DFT results

Crystal	Symmetry	Method	Remark	Magnetic moment per formula unit [μB]
Sc₂Ni₂Sn	Cmmm, #65	r2SCAN	-	0.00
BiZrTe₂	P2₁/m, #11	r²SCAN+rVV10	-	0.00
PuBr3-type neodymium(III) bromide	-	r²SCAN+D3(BJ)	other calculations of this phase find no net moment	3.0
Co₂NiPtB₂	Fmm2, #42	PBEsol	another spin order may be lower	1.34
VAu₂	Immm, #71	WC	not the ground state	1.66
ZnMn2O4	I41/amd	r²SCAN+rVV10	-	0.00
Ca₄PrTb₃Al₄Te₁₆	P1, #1	r²SCAN+rVV10	4f moments left out	0.00
AgCrTiS₄	I2₁2₁2₁, #24	r2SCAN	-	0.00
CsRbBa₂F₆	Cmcm, #63	r2SCAN	-	0.00
Ni₂SnRuO₆	P2₁/m, #11	r²SCAN+U+rVV10	the magnetic order is undecided	0.00
Fe₂Au₆Ag	C2/m, #12	PBEsol	another spin order may be lower	6.46
NbMnAl	P6₃/mmc, #194	LDA	another spin order may be lower	1.80